{"formula": "HfZrO₄", "sg": "Pc", "case": "O self-interstitial (Oᵢ), chemically ordered alloy", "xc": "PBE0", "transition level above valence band (0/-2) [eV]": 2.70}
{"formula": "Ag10Si3S11", "sg": "P-1", "case": "S vacancy, site 2i at 0.28 0.16 0.61", "xc": "HSE06", "remark": "further charges may be stable", "transition level above valence band (+2/0) [eV]": 0.56, "transition level below conduction band (+2/0) [eV]": 1.45}
{"formula": "BeCN₂", "sg": "I-4m2", "case": "S substitutional on N (SN)", "xc": "HSE06", "transition level above valence band (+1/-1) [eV]": 2.17, "transition level below conduction band (+1/-1) [eV]": 2.84, "transition level above valence band (-1/-2) [eV]": 4.46, "transition level below conduction band (-1/-2) [eV]": 0.54}
{"formula": "Ga₂TeSe₄", "sg": "I4/m", "case": "F substitutional on Se (FSe)", "xc": "HSE06", "transition level above valence band (+1/-1) [eV]": 1.31, "transition level below conduction band (+1/-1) [eV]": 0.89}
{"formula": "SiSe₂", "sg": "P2₁/c", "case": "Si-on-Se antisite (SiSe), at (0.49, 0.19, 0.73) on a 4e lattice site", "xc": "r²SCAN+rVV10 with HSE06 band edges", "transition level above valence band (-1/-2) [eV]": 2.67, "transition level below conduction band (-1/-2) [eV]": 0.58}
{"formula": "monoclinic Cu₂GeS₃", "sg": "Cc", "case": "Al substitutional on Ge (AlGe)", "xc": "HSE06", "transition level above valence band (0/-1) [eV]": 0.06, "transition level below conduction band (0/-1) [eV]": 1.14}
{"formula": "baddeleyite-type HfO₂", "case": "Lu–Si complex (LuHf–SiHf)", "xc": "r²SCAN", "remark": "some electrons of Lu_Hf–Si_Hf(-2) may be the host's own; some electrons of Lu_Hf–Si_Hf(-3) may be the host's own", "transition level above valence band (-2/-3) [eV]": 4.59}
{"formula": "Ge3SeS2", "sg": "P21/m", "case": "Tb atom occupying a Ge lattice site, 2e site (0.12, 0.25, 0.15)", "xc": "r²SCAN+rVV10 with HSE06 band edges", "remark": "4f levels left out", "transition level above valence band (+1/-1) [eV]": 0.76, "transition level below conduction band (+1/-1) [eV]": 0.14}
{"formula": "BaNb₂O₄", "sg": "Pbcm", "case": "Cl substitutional on O (ClO), Wyckoff position 4d (0.48, 0.65, 0.25)", "xc": "DD-RSH-CAM", "transition level above valence band (+1/0) [eV]": 0.70, "transition level below conduction band (+1/0) [eV]": 0.86, "transition level above valence band (0/-1) [eV]": 0.79, "transition level below conduction band (0/-1) [eV]": 0.77}
{"formula": "wurtzite CdS", "case": "S vacancy (VS)", "xc": "DD-RSH-CAM", "remark": "further charges may be stable", "transition level above valence band (+2/0) [eV]": 1.65, "transition level below conduction band (+2/0) [eV]": 1.17}
{"formula": "MgHg₂Se₃", "sg": "Imm2", "case": "Li substitutional on Hg (LiHg)", "xc": "r²SCAN+rVV10 with HSE06 band edges", "transition level above valence band (0/-1) [eV]": 0.03, "transition level below conduction band (0/-1) [eV]": 0.94}
{"formula": "BaYCuTe₂Se", "sg": "Cmcm", "case": "N substitutional on Se (NSe)", "xc": "HSE06", "transition level above valence band (0/-1) [eV]": 0.03, "transition level below conduction band (0/-1) [eV]": 1.24}